With PBEsol, harmonic, on the crystal relaxed again in that, we obtain for zinc gallate spinel a maximum phonon frequency at Γ with the non-analytical term correction of 683 cm-1.